Task: estimate the SCAN+rVV10 result for ScSiTe3 in P-31m, trigonal.
Answer: formation energy -0.74 eV/atom